DFT results

* orthorhombic perovskite barium plutonate: r²SCAN conventional cell volume (Z = 4) 337.0 Å³